First-principles data

EAM (force field) run on Co6PdCu (space group No. 25) finished: lowest ω_opt(Γ) (< 0 if imaginary) = 76.13 cm⁻¹
r2SCAN run on Sc3AlN4 (space group I4/mmm), at 10 GPa finished: ΔV/V_0 = -4.082 %
r2SCAN+rVV10 run on C12H12CdCl2N2O2 (space group P-1) finished: C44 = 29.4 GPa, C55 = 14.7 GPa, C66 = 9.3 GPa, C14 = 0.2 GPa, C15 = -1.7 GPa, C16 = -0.9 GPa
PBEsol + SOC run on Mg2PtAg (space group No. 225) finished: temperature coefficient of resistivity at 300 K = 0.35 % per K, specific electrical resistance at 77 K = 1.1 micro-ohm cm, electrical resistivity ρ at 300 K of a 8 nm wire oriented along the most favourable of the three axes = 18 micro-ohm cm, 300 K current-weighted mean free path of conduction electrons = 20 nm, Drude lifetime τ_D at T = 300 K = 17 fs, electron thermal conductivity k_e at 300 K (WF law) = 130 W/(m·K)